First-principles data

BaMnSi (P4/nmm)
functional: r2SCAN+rVV10
volume: 25.5 Å³ per atom

Ag2ZnIn2S5 (Cm), positive charge carriers (holes)
functional: r2SCAN + SOC
remark: The undoped crystal's own electrons and holes change the coefficient by 10 μV/K or more up to 10¹⁸ per cm³ at 600 K and up to 10¹⁹ at 900 K, and the second set's often at heavier doping and lower temperature too. Those values, of which some even have their sign reversed, hang on the gap, and on giving electrons and holes the same relaxation time. r2SCAN usually makes a gap too narrow. HSE06 gives these bands a gap of 1.25 eV
Seebeck coefficient at 300 K (doping 1e+18 per cm³): 536 μV/K
Seebeck coefficient at 300 K (doping 1e+19 per cm³): 338 μV/K
Seebeck coefficient at 300 K (doping 1e+20 per cm³): 144 μV/K
Seebeck coefficient at 300 K (doping 1e+21 per cm³): 25 μV/K

ordered Ta0.5Nb0.5Pt (Cmmm)
functional: r2SCAN meta-GGA
resistivity rise at 300 K: 0.36 % per K
resistivity at 77 K: 1.5 μΩ cm
resistivity of 8nm wire along best of three axes at 300 K: 15 μΩ cm
current weighted mean free path at 300 K: 9.9 nm
Drude lifetime at 300 K: 12 fs
electronic thermal conductivity by Wiedemann Franz at 300 K: 73 W/(m K)

YTiPd6 (Pmm2)
functional: DFT-LDA
remark: doubtful: it includes the strain energy of another functional's geometry
energy of formation: -0.68 eV per atom

Ca8GaAl2 (C2/m)
functional: r2SCAN meta-GGA
net moment: 0.07 μB per atom

Ca2AgGa3Ge4 (P-4m2)
functional: DFT (PBEsol)
energy of formation: -0.30 eV per atom

MgAg2 (I4/mmm)
functional: r2SCAN meta-GGA
energy of formation: -0.14 eV per atom

ordered AcLuTe2.5S0.5 (Cm)
functional: r2SCAN+D3(BJ)-ATM
mean electron mass: 0.45 electron masses